Ce$_2$LaOSn in P4/mmm / DFT-PBEsol / elastic modulus C$_{12}$: 47.16 GPa / elastic modulus C$_{13}$: 43.29 GPa / elastic modulus C$_{33}$: 146.6 GPa / elastic modulus C$_{44}$: 37.83 GPa / Hill-averaged Poisson ratio: 0.262 / polycrystalline longitudinal elastic wave velocity v$_l$: 4.229 km/s
BiCuO$_2$ in C2/m / DFT-HSE06 / formation energy: -0.8 eV atom⁻¹
BCl$_{12}$Sc$_7$ in R3 / DFT-r2SCAN / theoretical band-gap energy: 0.3 eV
AlCOSc in P6$_3$mc / AMSET without the carriers' screening of phonons (r2SCAN's bands fitted to HSE06's, with spin-orbit coupling) / μ$_n$ at 900 K from AMSET: 9 cm²/(V s) / maximum n-type power factor at 900 K (AMSET): 24.8 μW/(cm K²) / Seebeck coefficient calculated with AMSET at 900 K and an electron concentration of 10¹⁹ cm⁻³: -506 μV K⁻¹ / peak dimensionless figure of merit for electron carriers at 900 K with an assumed phonon thermal conductivity κ$_{ph}$: 1.09 / AMSET electron mobility along the second-best axis at 900 K: 13 cm²/(V s) / polar optical phonon scattering rate of electrons in the pure crystal at 900 K: 270.2 per ps
Cu$_3$Ir$_{18}$Ta$_{19}$ in P4/nmm / DFT-r2SCAN / theoretical band-gap energy: 0.0 eV
CuPdSi$_2$Sr in I$\bar{4}$m2 / DFT-r2SCAN / VLT (10 nm film): 48 % / width of the photon-energy range with hyperbolic dispersion: 0.00 eV / mean imaginary part of the interband dielectric function from 800 to 2500 nm: 19
ThNI in P4/nmm, O on N's site, in the growth that favours it most / r2SCAN+rVV10 with HSE06 band edges / formation energy ΔE$_f$ with the Fermi level at the center of the bandgap: -1.44 eV
AuKS$_5$ in Ibam, V$_{\mathrm{Au}}$ / r2SCAN with HSE06 band edges (remark: From another starting structure this defect rearranged the whole cell, so a lower form exists, its energies are upper limits, and its levels may be wrong) / (+/0) defect level above the top of the valence band: 0.76 eV / (+/0) defect level below the bottom of the conduction band: 1.86 eV / (0/-) defect level above the top of the valence band: 1.14 eV / (0/-) defect level below the bottom of the conduction band: 1.48 eV
Ag$_2$CrO$_6$P in C2/m / r2SCAN+U / magnetisation μ$_{0M}$: 0.096 T
FOV in Pmn2$_1$ / r2SCAN+U / magnetisation μ$_{0M}$: 0.71 T
CdGe$_2$O$_5$ in P$\bar{1}$ / DFT-HSE06 / theoretical band-gap energy: 3.6 eV
Fe$_2$GdSi$_2$ in I4/mmm / DFT-r2SCAN / ε″ (interband, 3 eV): 13 / ε″ (interband, 5 eV): 7.6
O$_7$Se$_3$Si$_2$Sm$_4$ in I4$_1$/amd / r2SCANh / volume: 16 Å³/atom
CsGePuS$_3$ in P2$_1$/m / r2SCAN+rVV10 / magnetisation μ$_{0M}$: 0.32 T
Sr2MgIrO6 in Fm-3m / DFT-r2SCAN (remark: has imaginary modes) / most negative phonon frequency: -105 cm-1
Ba2BiInSe5 in Cmc21, N on Se's site, site 4a at 0 0.04 0.63 / r2SCAN+rVV10 with HSE06 band edges (remark: further charges may be stable) / number of unpaired spins in charge state 0: 1 / number of unpaired spins in charge state -1: 0.00